DFT results

Co3Cu4Ni (Pm) by PBEsol+DMFT -> electronic specific-heat coefficient γ 128.88 mJ/(mol K²)